First-principles data

Formula, Space group, System, Functional, Result
As4S3O, P1, (001) in-plane biaxial strain of +3%, r2SCAN+D3(BJ), lowest optical phonon at the zone centre (negative if imaginary) 58.80 cm⁻¹
BaFe2O4, Cmc2_1, -, r2SCAN+U, bulk modulus 73 GPa
Sr3Ga2O6, R3, -, r²SCAN, net moment 0.00 μB/atom
Ce2PH4, R-3m, -, r²SCAN, net moment 0.00 μB/atom